BLYP gives VCr2 in I4/mmm a cell volume (Z = 2) of 74.77 Å³.
SevenNet-0 (machine-learned potential) predicts that Hf6RhIn2 in P-62m has a cell volume (9 atoms) of 192.6 Å³.
r2SCAN predicts that the hafnium nickel silicide HfNiSi3 in No. 65 has a cell volume of 293.8 Å³ and a number of atoms in the cell of 20.
r2SCAN predicts that LiSrBO3 in P21/c has a cell volume of 280.8 Å³ and a number of atoms in the cell of 24.
PBE+rVV10L gives CoSi in Pnma a cell volume of 92.45 Å³, a number of formula units Z of 4 and a volume per atom of 11.56 Å³.
PBEsol predicts that the lanthanum ruthenium aluminum oxide La2RuAlO6 in No. 225 has a cell volume (40 atoms) of 453.3 Å³.
BEEF-vdW gives the La-Pt-Au compound La4Pt3Au in No. 25 a cell volume (8 atoms) of 213.9 Å³.
r2SCAN gives Rh5Ir2Pt in I4/mmm a cell volume (Z = 2) of 224.5 Å³.